Calculated properties

Calculations on ordered GaAs<sub>0.5</sub>Sb<sub>0.5</sub> [P3m1] with DFT-PBEsol yield a formation energy of -0.18 eV per atom.

With DFT-r2SCAN, we obtain for CaCrO4 [I41/amd] (remark: doubtful: it includes the strain energy of another functional's geometry) a formation energy of -2.47 eV per atom. Experimentally, it has a formation enthalpy of -1379.1 kJ/mol, or -2.3822 eV/atom (single crystal, 298 K).

With DFT-PBEsol, we obtain for LiAu<sub>5</sub> [F-43m] a formation energy of -0.10 eV per atom.

Calculations on Cu<sub>2</sub>SiO<sub>3</sub> [Cmc2<sub>1</sub>] with DFT-PBEsol yield a formation energy of -1.51 eV per atom.

Calculations on CsAuO [Cmcm] with r²SCAN+rVV10 yield a formation energy of -0.90 eV per atom.

With DFT-r2SCAN, we obtain for Rh<sub>3</sub>Te<sub>2</sub> [Cmcm] a formation energy of -0.28 eV per atom.

Calculations on ScW<sub>2</sub> [Fd-3m] with DFT-r2SCAN yield a formation energy of 0.09 eV per atom.

Calculations on Cs<sub>2</sub>WO<sub>4</sub> [C2] with DFT-r2SCAN yield a formation energy of -2.31 eV per atom.

Calculations on ScAlP<sub>2</sub> [P3m1] with DFT (LDA) yield a formation energy of -0.73 eV per atom.

Calculations on Na2NiF5 [C2/c] with r²SCAN+U yield a formation energy of -2.50 eV per atom.

With rev-vdW-DF2, we obtain for CdSn<sub>3</sub>S<sub>4</sub> [P4mm] a formation energy of -0.41 eV per atom.

Calculations on TaAl<sub>5</sub> [P6<sub>3</sub>22] with PET-OMAD-S (machine-learned potential) yield a formation energy of -0.18 eV per atom.

Calculations on Ba2InRuO6 [Fm-3m] with DFT-r2SCAN yield a formation energy of -2.21 eV per atom.

Calculations on Tl<sub>3</sub>WO<sub>3</sub>F<sub>3</sub> [R-3] with r²SCAN+rVV10 yield a formation energy of -2.09 eV per atom.

With DFT-r2SCAN, we obtain for La<sub>2</sub>Ni<sub>3</sub>Ir [R-3m] a formation energy of -0.42 eV per atom.

With r²SCAN+rVV10, we obtain for Cs2LiScAu6 [Fm-3m] a formation energy of -0.14 eV per atom.

With DFT-r2SCAN, we obtain for Li<sub>4</sub>Ba<sub>3</sub>As<sub>4</sub> [Immm] a formation energy of -1.12 eV per atom.

Calculations on Nb<sub>8</sub>S [Amm2] with DFT-r2SCAN yield a formation energy of -0.24 eV per atom.

Calculations on Mg<sub>2</sub>Ni<sub>5</sub>O<sub>4</sub>F<sub>6</sub> [R-3m] with r²SCAN+U yield a formation energy of -2.28 eV per atom.

Calculations on TiWRuNi [F-43m] with rSCAN yield a formation energy of -0.08 eV per atom.

Calculations on Mg<sub>2</sub>Pd [Pnma] with DFT (LDA) yield a formation energy of -0.53 eV per atom.

Calculations on SrGeCl<sub>4</sub> [P2/c] with vdW-DF-cx yield a formation energy of -1.79 eV per atom.

With DFT (LDA), we obtain for galena (PbS) [Fm-3m] (initially in the B1 phase) a formation energy of -0.64 eV per atom. As measured, it has a formation enthalpy of -100 kJ/mol (298 K).

With DFT-r2SCAN, we obtain for Nb<sub>7</sub>B<sub>4</sub>C<sub>4</sub> [Immm] a formation energy of -0.76 eV per atom.

Calculations on MgZr<sub>2</sub>Si<sub>2</sub> [P4/mbm] with DFT-r2SCAN yield a formation energy of -0.68 eV per atom.

With r²SCAN+rVV10, we obtain for Tl<sub>3</sub>Ag<sub>2</sub>Te<sub>6</sub> [I4/mmm] a formation energy of -0.17 eV per atom.

Calculations on DySBr [Pmmn] with r²SCAN+rVV10 yield a formation energy of -2.31 eV per atom.

With DFT-PBE, we obtain for LiBOF2 [Pna21] a formation energy of -2.76 eV per atom.

Calculations on HgCdO2 [C2/m] with DFT-r2SCAN yield a formation energy of -0.85 eV per atom.

Calculations on CaB6 [Pm-3m] (no spin) with DFT-r2SCAN yield a formation energy of -0.48 eV per atom. Experiment gives CaB6 (Pm-3m) a formation enthalpy of -28.6 kcal/mol (298 K).

Calculations on Cs₂UBr₆ (cesium hexabromouranate(IV)) [No. 139] with r²SCAN+rVV10 yield a formation energy of -1.88 eV per atom.

Calculations on CaIrO3-type Mn<sub>2</sub>O<sub>3</sub> with DFT-r2SCAN yield a formation energy of -1.98 eV per atom. As measured, Mn2O3 (phase not stated) has a formation enthalpy of -971 kJ/mol, or -2.01 eV/atom (298 K).